r2SCAN run on Dy2O2S [No. 164], at 600 K finished: lattice thermal conductivity along the a axis = 8.2 W/(m K), lattice thermal conductivity along the b axis = 8.2 W/(m K), lattice thermal conductivity along the c axis = 5.5 W/(m K)
r2SCAN run on Zn2SnS4 [No. 121], at 300 K finished: lattice contribution to the thermal conductivity = 10 W/(m K), κ_lat without phonon-isotope scattering = 10 W/(m K), phonon thermal conductivity for a grain size of 100 nm = 4.4 W/(m K), thermal diffusivity due to phonons = 6.0 mm²/s, isochoric volumetric heat capacity = 1.66 MJ/(m³ K), heat-capacity-weighted anharmonic linewidth-to-frequency ratio in percent = 1.2
r2SCAN run on CaAl2Se2S2 [No. 66], at 600 K finished: lattice contribution to the thermal conductivity = 1.0 W/(m K), κ_lat without phonon-isotope scattering = 1.0 W/(m K), phonon thermal conductivity for a grain size of 100 nm = 0.92 W/(m K), thermal diffusivity due to phonons = 0.61 mm²/s, isochoric volumetric heat capacity = 1.69 MJ/(m³ K), heat-capacity-weighted anharmonic linewidth-to-frequency ratio in percent = 5.6
r2SCAN+rVV10 run on Cr3MoSe8 [Pm], at 600 K (remark: metallic, and in good metals electrons carry most of the heat; the lattice part leaves out scattering by electrons, so may be too high) finished: lattice contribution to the thermal conductivity = 10 W/(m K), κ_lat without phonon-isotope scattering = 10 W/(m K), phonon thermal conductivity for a grain size of 100 nm = 6.7 W/(m K), thermal diffusivity due to phonons = 5.1 mm²/s, isochoric volumetric heat capacity = 2.00 MJ/(m³ K), heat-capacity-weighted anharmonic linewidth-to-frequency ratio in percent = 1.4
r2SCAN run on Sr2BN2Cl [No. 62], at 300 K finished: lattice thermal conductivity along the a axis = 1.7 W/(m K), lattice thermal conductivity along the b axis = 3.5 W/(m K), lattice thermal conductivity along the c axis = 1.5 W/(m K)
r2SCAN run on Ba2MgReN4 [No. 11], at 600 K (remark: metallic, and in good metals electrons carry most of the heat; the lattice part leaves out scattering by electrons, so may be too high) finished: lattice thermal conductivity along the a axis = 2.0 W/(m K), lattice thermal conductivity along the b axis = 2.7 W/(m K), lattice thermal conductivity along the c axis = 2.3 W/(m K)
r2SCAN run on MoO3 [No. 33], at 600 K finished: lattice contribution to the thermal conductivity = 2.9 W/(m K), κ_lat without phonon-isotope scattering = 2.9 W/(m K), phonon thermal conductivity for a grain size of 100 nm = 2.8 W/(m K), thermal diffusivity due to phonons = 1.1 mm²/s, isochoric volumetric heat capacity = 2.75 MJ/(m³ K), heat-capacity-weighted anharmonic linewidth-to-frequency ratio in percent = 5.0
r2SCAN+U run on MnFeTi2O6 [No. 1], at 300 K finished: lattice thermal conductivity along the a axis = 7.5 W/(m K), lattice thermal conductivity along the b axis = 7.6 W/(m K), lattice thermal conductivity along the c axis = 7.2 W/(m K)
r2SCAN+rVV10 run on Ba2LaAlTe5 [No. 36], at 300 K finished: lattice contribution to the thermal conductivity = 1.2 W/(m K), κ_lat without phonon-isotope scattering = 1.2 W/(m K), phonon thermal conductivity for a grain size of 100 nm = 0.94 W/(m K), thermal diffusivity due to phonons = 1.1 mm²/s, isochoric volumetric heat capacity = 1.09 MJ/(m³ K), heat-capacity-weighted anharmonic linewidth-to-frequency ratio in percent = 1.5
r2SCAN run on IrSiSe [No. 14], at 600 K finished: lattice thermal conductivity along the a axis = 10 W/(m K), lattice thermal conductivity along the b axis = 13 W/(m K), lattice thermal conductivity along the c axis = 12 W/(m K)
r2SCAN run on scheelite DyVO4, at 600 K finished: lattice contribution to the thermal conductivity = 3.6 W/(m K), κ_lat without phonon-isotope scattering = 3.6 W/(m K), phonon thermal conductivity for a grain size of 100 nm = 2.9 W/(m K), thermal diffusivity due to phonons = 1.1 mm²/s, isochoric volumetric heat capacity = 3.22 MJ/(m³ K), heat-capacity-weighted anharmonic linewidth-to-frequency ratio in percent = 3.6
r2SCAN run on Ag2SiO3 [No. 19], at 300 K finished: lattice thermal conductivity along the a axis = 2.0 W/(m K), lattice thermal conductivity along the b axis = 1.1 W/(m K), lattice thermal conductivity along the c axis = 1.4 W/(m K)
r2SCAN+U run on MnFeGaO4 [No. 74], at 600 K finished: lattice contribution to the thermal conductivity = 7.2 W/(m K), κ_lat without phonon-isotope scattering = 7.2 W/(m K), phonon thermal conductivity for a grain size of 100 nm = 4.6 W/(m K), thermal diffusivity due to phonons = 2.0 mm²/s, isochoric volumetric heat capacity = 3.53 MJ/(m³ K), heat-capacity-weighted anharmonic linewidth-to-frequency ratio in percent = 4.7
r2SCAN+rVV10 run on BaSrMgAs2 [No. 36], at 300 K finished: lattice thermal conductivity along the a axis = 3.3 W/(m K), lattice thermal conductivity along the b axis = 1.8 W/(m K), lattice thermal conductivity along the c axis = 2.5 W/(m K)
r2SCAN run on GaZrSbO6 [No. 102], at 300 K finished: lattice thermal conductivity along the a axis = 10 W/(m K), lattice thermal conductivity along the b axis = 10 W/(m K), lattice thermal conductivity along the c axis = 11 W/(m K)
r2SCAN+rVV10 run on Ba2GeTe2S2 [P21/m], at 600 K finished: lattice thermal conductivity along the a axis = 0.56 W/(m K), lattice thermal conductivity along the b axis = 0.74 W/(m K), lattice thermal conductivity along the c axis = 0.61 W/(m K)
r2SCAN run on Mg2GaTaN4 [No. 31], at 600 K finished: lattice thermal conductivity along the a axis = 26 W/(m K), lattice thermal conductivity along the b axis = 17 W/(m K), lattice thermal conductivity along the c axis = 20 W/(m K)
r2SCAN run on BaCaTi2O6 [No. 38], at 300 K finished: lattice contribution to the thermal conductivity = 5.2 W/(m K), κ_lat without phonon-isotope scattering = 5.2 W/(m K), phonon thermal conductivity for a grain size of 100 nm = 4.1 W/(m K), thermal diffusivity due to phonons = 2.0 mm²/s, isochoric volumetric heat capacity = 2.56 MJ/(m³ K), heat-capacity-weighted anharmonic linewidth-to-frequency ratio in percent = 2.8
r2SCAN run on CuCrHfS4 [Cm], at 600 K finished: lattice contribution to the thermal conductivity = 2.0 W/(m K), κ_lat without phonon-isotope scattering = 2.0 W/(m K), phonon thermal conductivity for a grain size of 100 nm = 1.4 W/(m K), thermal diffusivity due to phonons = 0.97 mm²/s, isochoric volumetric heat capacity = 2.06 MJ/(m³ K), heat-capacity-weighted anharmonic linewidth-to-frequency ratio in percent = 7.0
r2SCAN+rVV10 run on Ba2InSbO [No. 11], at 300 K finished: lattice thermal conductivity along the a axis = 1.9 W/(m K), lattice thermal conductivity along the b axis = 3.1 W/(m K), lattice thermal conductivity along the c axis = 1.5 W/(m K)
r2SCAN+rVV10 run on Si2Se [Cmcm], at 300 K finished: lattice contribution to the thermal conductivity = 20 W/(m K), κ_lat without phonon-isotope scattering = 22 W/(m K), phonon thermal conductivity for a grain size of 100 nm = 12 W/(m K), thermal diffusivity due to phonons = 13 mm²/s, isochoric volumetric heat capacity = 1.53 MJ/(m³ K), heat-capacity-weighted anharmonic linewidth-to-frequency ratio in percent = 0.63
r2SCAN run on Cu2CdO4 [No. 88], at 600 K finished: lattice thermal conductivity along the a axis = 4.1 W/(m K), lattice thermal conductivity along the b axis = 4.1 W/(m K), lattice thermal conductivity along the c axis = 5.2 W/(m K)
r2SCAN+U run on tetragonal spinel MgMn2O4, at 600 K finished: lattice thermal conductivity along the a axis = 11 W/(m K), lattice thermal conductivity along the b axis = 11 W/(m K), lattice thermal conductivity along the c axis = 6.3 W/(m K)
r2SCAN+rVV10 run on Ba6TeSe5 [No. 12], at 300 K finished: lattice thermal conductivity along the a axis = 5.0 W/(m K), lattice thermal conductivity along the b axis = 4.4 W/(m K), lattice thermal conductivity along the c axis = 5.0 W/(m K)
r2SCAN run on matlockite-type SrBrF [No. 129], at 600 K finished: lattice contribution to the thermal conductivity = 1.4 W/(m K), κ_lat without phonon-isotope scattering = 1.4 W/(m K), phonon thermal conductivity for a grain size of 100 nm = 1.3 W/(m K), thermal diffusivity due to phonons = 0.75 mm²/s, isochoric volumetric heat capacity = 1.86 MJ/(m³ K), heat-capacity-weighted anharmonic linewidth-to-frequency ratio in percent = 6.6
r2SCAN run on InIrSe3 [No. 12], at 300 K finished: lattice contribution to the thermal conductivity = 8.2 W/(m K), κ_lat without phonon-isotope scattering = 8.3 W/(m K), phonon thermal conductivity for a grain size of 100 nm = 3.7 W/(m K), thermal diffusivity due to phonons = 4.8 mm²/s, isochoric volumetric heat capacity = 1.69 MJ/(m³ K), heat-capacity-weighted anharmonic linewidth-to-frequency ratio in percent = 1.0
r2SCAN run on La2Ta2O7F2 [No. 12], at 300 K finished: lattice thermal conductivity along the a axis = 4.1 W/(m K), lattice thermal conductivity along the b axis = 9.6 W/(m K), lattice thermal conductivity along the c axis = 4.3 W/(m K)
r2SCAN+rVV10 run on Pt2SeS3 [C2/m], at 300 K finished: lattice contribution to the thermal conductivity = 65 W/(m K), κ_lat without phonon-isotope scattering = 68 W/(m K), phonon thermal conductivity for a grain size of 100 nm = 21 W/(m K), thermal diffusivity due to phonons = 36 mm²/s, isochoric volumetric heat capacity = 1.79 MJ/(m³ K), heat-capacity-weighted anharmonic linewidth-to-frequency ratio in percent = 0.26
r2SCAN+U run on MnCrTi(PO4)3 [No. 161], at 300 K finished: lattice thermal conductivity along the a axis = 3.0 W/(m K), lattice thermal conductivity along the b axis = 3.0 W/(m K), lattice thermal conductivity along the c axis = 2.9 W/(m K)
r2SCAN run on LaZnAsO [R-3m], at 600 K finished: lattice thermal conductivity along the a axis = 3.9 W/(m K), lattice thermal conductivity along the b axis = 3.9 W/(m K), lattice thermal conductivity along the c axis = 2.1 W/(m K)
r2SCAN run on double perovskite Sr2GdRuO6, at 300 K finished: lattice thermal conductivity along the a axis = 2.9 W/(m K), lattice thermal conductivity along the b axis = 2.9 W/(m K), lattice thermal conductivity along the c axis = 3.0 W/(m K)
r2SCAN run on KYSiS4 [P21], at 300 K finished: lattice thermal conductivity along the a axis = 1.5 W/(m K), lattice thermal conductivity along the b axis = 1.4 W/(m K), lattice thermal conductivity along the c axis = 0.65 W/(m K)